DFT results

According to r²SCAN, Ti₂RhPd₅ (space group Pbam) has a wavelength (dip in reflectance) of 470 nm and a reflectance (dip in reflectance) of 60 %.

According to r²SCAN, HfTa₂Mo₃ (space group P4/mmm) has a width of hyperbolic range of 0.00 eV and a mean interband ε2 from 800 to 2500 nm of 36.

According to r²SCAN, iridium-193 Mössbauer spectra of Sc₃NiIr₂Sn₃ (space group P6̄2m) has an isomer shift against Ir metal (Ir) of 0.44 mm/s.

At the HSE level, NbP4S10Cl5 (space group P-1) shows a computed least direct gap of 2.06 eV and a computed band gap with spin-orbit coupling of 2.03 eV.

According to r²SCAN with HSE06 band edges, a H interstitial defect (Hᵢ) in GaNbO₄ (space group C2/m) (at the defect's most favorable μ limit) (remark: further charges may be stable) has a formation energy with Fermi level at valence band top (charge +1) of -2.46 eV, a formation energy with Fermi level at valence band top (charge 0) of 1.80 eV and a formation energy with Fermi level at valence band top (charge -1) of 5.99 eV.

At the r²SCAN level, Mn₅Co₆Si (space group Immm) shows a field gradient Vzz (Si) of 0.15 ×10²¹ V/m² and a field gradient's asymmetry (Si) of 0.73.

At the r²SCAN level, CrMnPt₂ (space group Pmmm) shows a magnetic moment of 0.00 μB/atom.

At the r²SCAN+rVV10 level, Ag₃VSe₂S₂ (space group Cmm2) shows a hole mass (along c) of 0.78 m_e, a hole mass (along b) of 0.80 m_e and a hole mass (along a) of 0.84 m_e.